Simulation summary

Crystal & Symmetry & Functional & Result \\
\hline
AlAsO4 & P2/c, #13 & r²SCAN & conventional cell volume (12 atoms) 105.6 Å³ \\
double perovskite Sr2ZnMoO6 & I4/m, #87 & PBEsol & conventional cell volume (Z = 2) 246.2 Å³ \\
YLuAl2O6 & I-42m, #121 & MACE-MPA-0+D3(BJ) (machine-learned potential) & conventional cell volume 197.9 Å³; number of formula units Z 2; volume per atom 9.893 Å³ \\
CaCo2SiGe & I4mm & PBEsol & conventional cell volume (10 atoms) 150.8 Å³ \\
Pd3S2 & R32, #155 & r²SCAN & conventional cell volume (hexagonal axes) 257.6 Å³; number of formula units Z 3; volume per atom 17.17 Å³ \\
Ba4Fe2S4I5 & I4/m, #87 & PBE & conventional cell volume 992.7 Å³; number of formula units Z 2 \\
Sr2CdGe2OS6 & P-421m, #113 & r²SCAN & conventional cell volume 583.9 Å³; number of atoms in the cell 24 \\
La6MoSe12 & R-3, #148 & HSE06 & conventional cell volume (hexagonal axes, 57 atoms) 1696 Å³ \\
Sr3PbTi2O9 & P4/mmm, #123 & SevenNet-l3i5 (machine-learned potential) & conventional cell volume (Z = 1) 200.5 Å³ \\
V2MnFe & P4/mmm, #123 & PET-OMat-S (machine-learned potential) & conventional cell volume 47.31 Å³; number of atoms in the cell 4 \\
yellow TlI & - & PBEsol & conventional cell volume 295.4 Å³; number of formula units Z 4 \\
La2IrRu2Ni & C2/m, #12 & MACE-MPA-0 (machine-learned potential) & conventional cell volume 222.1 Å³; number of atoms in the cell 12; volume per atom 18.50 Å³ \\
Ta5Al & Cmmm, #65 & MACE-MPA-0 (machine-learned potential) & conventional cell volume 212.4 Å³; number of formula units Z 2; volume per atom 17.70 Å³ \\
InAlPSb & Pmm2, #25 & PBEsol & conventional cell volume (4 atoms) 107.9 Å³; volume per atom 26.97 Å³ \\
MgSm2Y & P4mm, #99 & HISS & conventional cell volume (4 atoms) 154.3 Å³ \\
PbPdO2 & Imma, #74 & MACE-MPA-0 (machine-learned potential) & conventional cell volume 258.2 Å³; number of atoms in the cell 16; volume per atom 16.14 Å³ \\
KTbHgBr6 & P-31c, #163 & r2SCAN+rVV10 & conventional cell volume (Z = 2) 624.6 Å³ \\
PbHgO2 & R-3m & r²SCAN & conventional cell volume (hexagonal axes, 12 atoms) 248.3 Å³ \\
Sc5Pd3 & P63/mcm, #193 & r²SCAN & conventional cell volume (Z = 2) 314.4 Å³ \\
Ti6MgAlC2 & P4/mmm, #123 & r²SCAN & conventional cell volume (10 atoms) 148.7 Å³ \\
RbAg5Se3 & P4/nbm, #125 & r2SCAN+rVV10 & conventional cell volume 400.5 Å³; number of formula units Z 2 \\
Ta3VCo2 & Fmm2, #42 & MACE-MPA-0 (machine-learned potential) & conventional cell volume (Z = 4) 360.2 Å³ \\
La2BiN & P4/nmm, #129 & r2SCAN+rVV10 & conventional cell volume (8 atoms) 219.8 Å³ \\
NbSi4C5 & P3m1, #156 & PBE & conventional cell volume 112.8 Å³; number of atoms in the cell 10 \\
PTaO4 & Amm2, #38 & r²SCAN & conventional cell volume (Z = 2) 198.0 Å³ \\
FeAuBi3 & P21/m, #11 & HSE06 & conventional cell volume (Z = 2) 257.1 Å³ \\
SrIr2B2 & Fddd & r²SCAN & conventional cell volume 615.0 Å³; number of atoms in the cell 40; volume per atom 15.37 Å³ \\
cubic GaV4Se8 & - & optB86b-vdW & conventional cell volume 1047 Å³; number of formula units Z 4; volume per atom 20.13 Å³ \\
Al5AsSbP3 & Pm, #6 & PET-OMAD-S (machine-learned potential) & conventional cell volume 448.8 Å³; number of atoms in the cell 20 \\
CdZnSSe & Pmm2, #25 & PET-OMat-S (machine-learned potential) & conventional cell volume 99.10 Å³; number of formula units Z 1 \\
PtAgCuCo & Pmmm, #47 & PET-OMat-S (machine-learned potential) & conventional cell volume (Z = 1) 56.80 Å³ \\
Ta3Al5 & Pmmm & PBE & conventional cell volume 131.0 Å³; number of atoms in the cell 8 \\